Calculated properties

TiMn (space group Pm-3m) by r2SCAN meta-GGA (remark: the magnetic order is undecided) -> net magnetic moment μ 0.47 μB per atom
PbPtTh (space group F-43m, #216) by r2SCAN+rVV10 -> net magnetic moment μ 0.00 μB per atom
RuBi2O6 (space group P4_2/mnm, #136) by r2SCAN meta-GGA -> net magnetic moment μ 0.00 μB per atom
MgAg6F12 (space group R-3, #148) by r2SCAN meta-GGA -> net magnetic moment μ 0.21 μB per atom
CoMnGe (space group P6_3/mmc, #194), -2.25% [11-20] uniaxial strain, lateral dimensions fixed by HSE06 hybrid DFT -> net magnetic moment μ 1.54 μB per atom; vs experimental value: unstrained CoMnGe (Ni2In type, P63/mmc): saturation moment per atom 0.9 μB
NiCa2O3Br (space group P4/nmm, #129) by r2SCAN+U+rVV10 -> net magnetic moment μ 0.14 μB per atom
NiGd2O4 (space group I4/mmm, #139) by r2SCAN+U -> net magnetic moment μ 0.00 μB per atom
MgLu2O4 (space group Cmcm, #63) by r2SCAN meta-GGA -> net magnetic moment μ 0.00 μB per atom
HfMg2O4 (space group I4/mmm, #139) by HSE06 hybrid DFT -> net magnetic moment μ 0.00 μB per atom
IrAlSr4O8 (space group P2_1/c, #14) by r2SCAN meta-GGA -> net magnetic moment μ 0.14 μB per atom
InScS3 (space group Cmc2_1, #36) by HSE06 hybrid DFT -> net magnetic moment μ 0.00 μB per atom
AlYN2 (space group Pna2_1, #33) by r2SCAN meta-GGA -> net magnetic moment μ 0.00 μB per atom
CaSn3 (space group Pm-3m) by DFT-LDA -> net magnetic moment μ 0.00 μB per atom
Cs2AgVS4 (space group Fddd) by r2SCAN+rVV10 -> net magnetic moment μ 0.00 μB per atom
IrMn4Nb (space group F-43m, #216) by r2SCAN meta-GGA -> net magnetic moment μ 0.00 μB per atom
Sc3C2S2 (space group C2/m, #12) by r2SCAN meta-GGA -> net magnetic moment μ 0.00 μB per atom
SnSr3OS4 (space group Pa-3, #205) by r2SCAN meta-GGA -> net magnetic moment μ 0.00 μB per atom
CrRePt6 (space group P4/mmm) by DFT (PBEsol) -> net magnetic moment μ 0.52 μB per atom
τ1-Al3Fe3Si2 by r2SCAN meta-GGA -> net magnetic moment μ 0.00 μB per atom
Cu2FeAlS4 (space group I-42m) by r2SCAN meta-GGA -> net magnetic moment μ 0.00 μB per atom
Ac3SiN4F (space group I4/mcm, #140) by r2SCAN meta-GGA -> net magnetic moment μ 0.00 μB per atom
Mg2HfCo9 (space group R-3m) by r2SCAN meta-GGA -> net magnetic moment μ 1.15 μB per atom
RuMnP4 (space group P2/m, #10) by DFT-LDA -> net magnetic moment μ 0.16 μB per atom
TiCu3La6Sr2O16 (space group Cmmm, #65) by r2SCAN meta-GGA -> net magnetic moment μ 0.00 μB per atom